First-principles data

WC gives HfZrTi2Si3Ge (Pm, #6) a volume of the unit cell of 129.9 Å³ and a number of atoms in the cell of 8.
r2SCAN meta-GGA gives Si2O(BO3)2 (P-3) a volume of the unit cell of 138.5 Å³ and a number of formula units Z of 1.
DFT (PBEsol) gives CuClI (P-1, #2) a volume of the unit cell of 153.8 Å³ and a number of formula units Z of 2.
rigid-ion Morse (force field) gives coesite (SiO2) a volume of the unit cell of 554.6 Å³ and a number of atoms in the cell of 48.
r2SCAN meta-GGA gives Lu2MnPt2 (P4/mbm, #127) a volume of the unit cell of 202.0 Å³, a number of atoms in the cell of 10 and a volume per atom of 20.20 Å³.
PET-OMAD-S (machine-learned potential) predicts that Hg4SeTe3 (R-3m, #166) has a volume of the unit cell (hexagonal axes) of 622.4 Å³, a number of formula units Z of 3 and a volume per atom of 25.93 Å³.
DFT (PBEsol) predicts that PoCl2 (Fm-3m, #225) has a volume of the unit cell of 332.2 Å³, a number of atoms in the cell of 12 and a volume per atom of 27.68 Å³.
MACE-MPA-0+D3(BJ) (machine-learned potential) predicts that LiNbO2 (P63/mmc) has a volume of the unit cell of 78.80 Å³, a number of atoms in the cell of 8 and a volume per atom of 9.850 Å³.